AlNbO3 (C2/m, monoclinic)
functional: r²SCAN, quasi-harmonic to first order
mean linear thermal expansion at 300 K by r2SCAN: 3.5 10⁻⁶/K
mean linear thermal expansion from 300 to 1000 K by r2SCAN: 4.9 10⁻⁶/K
mean Grüneisen parameter at 300 K by r2SCAN: 0.81
thermal pressure coefficient at 300 K by r2SCAN: 2.08 MPa/K